Computed values

r2SCAN run on Mn4FeGa (space group C2/m) finished: formation enthalpy = -0.11 eV per atom